Simulation summary

With r2SCAN, we obtain for NbMn12 (I-4m2) a g(E$_{F}$) of 0.38 per eV per atom. Calculations on PdAg2Al6 (Immm) with r2SCAN yield a g(E$_{F}$) of 0.32 per eV per atom. Calculations on Ca$_{2}$Au$_{7}$Sn$_{2}$ (C2/m, #12) with r2SCAN yield a g(E$_{F}$) of 0.41 per eV per atom. Calculations on TaNb$_{2}$W$_{3}$ (P4/mmm, #123) with r2SCAN yield a g(E$_{F}$) of 0.66 per eV per atom. With r2SCAN, we obtain for Sr$_{2}$Rh$_{4}$GaSn$_{3}$ (P$\bar{4}$m2, #115) a g(E$_{F}$) of 0.49 per eV per atom. With r2SCAN, we obtain for SrMg9Al2 (I41/amd) a g(E$_{F}$) of 0.48 per eV per atom. With r2SCAN, we obtain for ZrNiPtAl (F-43m) a g(E$_{F}$) of 0.66 per eV per atom. Calculations on LaMgGaGe2 (P3m1) with r2SCAN yield a g(E$_{F}$) of 0.032 per eV per atom. Calculations on InGa$_{9}$Sn$_{2}$ (P4/mmm, #123) with r2SCAN yield a g(E$_{F}$) of 0.36 per eV per atom. With r2SCAN, we obtain for SrPd$_{6}$Si$_{4}$ (P$\bar{6}$m2, #187) a g(E$_{F}$) of 0.33 per eV per atom. Calculations on Ca2Cu3ZnAs4 (P-4m2) with r2SCAN yield a g(E$_{F}$) of 0.12 per eV per atom. Calculations on La2Zn3In5 (Ibam) with r2SCAN yield a g(E$_{F}$) of 0.27 per eV per atom.